Crystal & Symmetry & Theory & Result \\
\hline
Cl6 Ge1 Pb1 Tl2 & #12 & r2SCAN+rVV10 & Ge 4s orbital occupancy per atom 1.9; occupied Ge 4s band centre relative to the VBM -6.40 eV; Ge 4p orbital occupancy per atom 1.5; Cl 3p orbital occupancy per atom 5.4; occupied Cl 3p band centre relative to the VBM -3.27 eV \\
Ga1 Ti6 V1 & #38 & r2SCAN & Ti 3d orbital occupancy per atom 2.9; E$_{F}$-referenced center of mass of the occupied Ti 3d partial DOS -1.24 eV; V 3d orbital occupancy per atom 3.8; E$_{F}$-referenced center of mass of the occupied V 3d partial DOS -1.54 eV; Ga 4s orbital occupancy per atom 1.2; E$_{F}$-referenced center of mass of the occupied Ga 4s partial DOS -6.86 eV \\
BaTc2O8 & C2/m & r2SCAN & Ba 5p orbital occupancy per atom 5.9; occupied Ba 5p band centre relative to the VBM -9.77 eV; Tc 4d orbital occupancy per atom 4.2; occupied Tc 4d band centre relative to the VBM -4.17 eV; O 2p orbital occupancy per atom 4.7; occupied O 2p band centre relative to the VBM -1.80 eV \\
Au8 Ga2 Sn1 & #12 & r2SCAN & Au 5d orbital occupancy per atom 9.7; E$_{F}$-referenced center of mass of the occupied Au 5d partial DOS -4.59 eV; Ga 4s orbital occupancy per atom 1.4; E$_{F}$-referenced center of mass of the occupied Ga 4s partial DOS -6.80 eV; Ga 4p orbital occupancy per atom 2.4; E$_{F}$-referenced center of mass of the occupied Ga 4p partial DOS -4.19 eV \\
Ba5GeSb2 & Pnma & r2SCAN+rVV10 & Sb 5s orbital occupancy per atom 1.8; occupied Sb 5s band centre relative to the VBM -7.97 eV; Sb 5p orbital occupancy per atom 5.0; occupied Sb 5p band centre relative to the VBM -1.19 eV \\
Al2 Cu2 Hf1 Ni2 Ti1 & #115 & r2SCAN & Hf 5d orbital occupancy per atom 3.4; E$_{F}$-referenced center of mass of the occupied Hf 5d partial DOS -2.86 eV; Ti 3d orbital occupancy per atom 3.0; E$_{F}$-referenced center of mass of the occupied Ti 3d partial DOS -2.16 eV; Ni 3d orbital occupancy per atom 8.8; E$_{F}$-referenced center of mass of the occupied Ni 3d partial DOS -2.15 eV \\
LaPdAl6 & P4/mmm & r2SCAN & La 5d orbital occupancy per atom 2.2; E$_{F}$-referenced center of mass of the occupied La 5d partial DOS -2.48 eV; La 4f orbital occupancy per atom 0.2; E$_{F}$-referenced center of mass of the occupied La 4f partial DOS -1.42 eV; Pd 4d orbital occupancy per atom 9.3; E$_{F}$-referenced center of mass of the occupied Pd 4d partial DOS -4.53 eV \\
Co1 Mg2 Y1 & #2 & r2SCAN & Y 4d orbital occupancy per atom 2.5; E$_{F}$-referenced center of mass of the occupied Y 4d partial DOS -1.74 eV; Co 3d orbital occupancy per atom 8.0; E$_{F}$-referenced center of mass of the occupied Co 3d partial DOS -1.84 eV \\